First-principles data

MgZn6Al2 (space group Immm) / r²SCAN / Al quadrupolar coupling magnitude: 3.43 MHz / frequency of the uppermost Al NQR line: 0.955 MHz
HfVCr (space group Imma) / r²SCAN / V quadrupolar coupling magnitude: 0.897 MHz / frequency of the uppermost V NQR line: 0.179 MHz / Vzz at the Cr nucleus: -0.33 ×10²¹ V/m² / asymmetry parameter of the electric field gradient at Cr: 0.85 / Cr quadrupolar coupling magnitude: 1.18 MHz / frequency of the uppermost Cr NQR line: 0.657 MHz
ScNiRh4In2 (space group P4/mmm) / r²SCAN / Ni quadrupolar coupling magnitude: 33.8 MHz / frequency of the uppermost Ni NQR line: 16.9 MHz / Vzz at the Rh nucleus: 1.02 ×10²¹ V/m² / asymmetry parameter of the electric field gradient at Rh: 0.29
BeInAlS4 (space group I-4) / r²SCAN / In quadrupolar coupling magnitude: 70.2 MHz / frequency of the uppermost In NQR line: 11.7 MHz / Vzz at the Al nucleus: -0.24 ×10²¹ V/m² / asymmetry parameter of the electric field gradient at Al: 0.00 / Al quadrupolar coupling magnitude: 0.864 MHz / frequency of the uppermost Al NQR line: 0.259 MHz